monoclinic ZrRu₂O₇ [P2₁/c] by r2SCAN+rVV10 -> density 6.17 g/cm³, energy above competing phases 35 meV/atom
PbYbCuSe3 [Pnma] by DFT (r2SCAN) -> sizes of spin moments (with spin-orbit coupling, Yb) 0.45 μB
orthorhombic Ca₂RuO₄ (dicalcium ruthenate) [Pbca], (100) facet, O termination above O and Ca₂Ru by DFT (r2SCAN) -> moment within spheres of topmost atoms (Ru) 1.10 μB
cubic CrCo₂Al [Fm3̄m] by hybrid DFT (HSE06) -> calculated band gap 0.00 eV [experiment: band gap = 0 eV (L2_1, metallic, no gap)]